Calculated properties

* AlCaHSi (space group P3m1, no. 156): r2SCAN+rVV10 unit cell volume 69.08 Å³, number of atoms in the cell 4
* HfLiPbRh (space group F-43m, no. 216): PET-OMAD-S (machine-learned potential) unit cell volume (Z = 4) 269.7 Å³
* VSbO5 (space group Pm): DFT-PBEsol volume of the unit cell (7 atoms) 88.64 Å³, volume per atom 12.66 Å³
* Ba$_{2}$CuH$_{6}$O$_{6}$ (space group P2$_{1}$/c, no. 14): r2SCAN+U unit cell volume 324.6 Å³, number of atoms in the cell 30
* AlB$_{5}$N$_{4}$P$_{2}$ (space group P3m1, no. 156): r2SCAN+rVV10 cell volume V (12 atoms) 145.4 Å³, volume per atom 12.12 Å³
* LiBaSb (space group P-62m): DFT-r2SCAN cell volume (9 atoms) 292.8 Å³, volume per atom 32.53 Å³
* Al$_{8}$Os$_{2}$Re$_{3}$W$_{3}$ (space group P4mm, no. 99): DFT-r2SCAN cell volume 230.9 Å³, number of formula units Z 1
* Li2RuBr6 (space group P-31m): r2SCAN+rVV10 cell volume V (Z = 1) 224.5 Å³
* CaN$_{2}$ (space group I4/mmm, no. 139): DFT-r2SCAN volume of the unit cell (Z = 2) 77.40 Å³, volume per atom 12.90 Å³
* MoFeNi2 (space group P4/mmm): DFT-PBE unit cell volume (Z = 1) 49.26 Å³
* Fe$_{3}$Hf$_{4}$Zn (space group P4/mmm, no. 123): HSE03+SOC conventional cell volume (Z = 1) 127.9 Å³, volume per atom 15.99 Å³
* AsC$_{2}$SnTa$_{4}$ (space group P-6m2, no. 187): MS-B86bl unit cell volume (8 atoms) 118.5 Å³
* WC-type TeZr: mBEEF unit cell volume (2 atoms) 47.17 Å³
* braunite (Mn$_{7}$O$_{12}$Si): r2SCAN+U, at 300 K with vibrations volume of the unit cell (Z = 8) 1702 Å³
* PdTi$_{2}$V (space group P4/mmm, no. 123): DFT-r2SCAN unit cell volume 61.48 Å³, number of atoms in the cell 4, volume per atom 15.37 Å³
* AlAsB$_{3}$N$_{3}$ (space group Pm, no. 6): r2SCAN-L conventional cell volume (8 atoms) 80.47 Å³
* ZrNb7In20 (space group Cmcm): DFT-r2SCAN volume of the unit cell (Z = 4) 2452 Å³, volume per atom 21.89 Å³
* AsLaO (space group Cmcm, no. 63): DFT-r2SCAN unit cell volume (Z = 4) 243.0 Å³
* Te$_{3}$Ti (space group Cmcm, no. 63): DFT (LDA) cell volume V 415.6 Å³, number of atoms in the cell 16, volume per atom 25.98 Å³
* K3Pb5ThF17 (space group P1): DFT-r2SCAN conventional cell volume 425.1 Å³, number of formula units Z 1
* Cd$_{2}$HgTe$_{4}$Zn (space group Pmm2, no. 25): MACE-MPA-0 (machine-learned potential) cell volume 279.7 Å³, number of atoms in the cell 8
* Pt$_{7}$Y (space group Fm-3m, no. 225): DFT-PBEsol unit-cell volume (32 atoms) 507.0 Å³, volume per atom 15.84 Å³
* Y4C2Se (space group R-3m): vdW-DF3-opt2 unit-cell volume (hexagonal axes) 447.5 Å³, number of formula units Z 3
* AsCs$_{3}$O$_{4}$ (space group Pnma, no. 62): r2SCAN+rVV10 cell volume V 731.2 Å³, number of atoms in the cell 32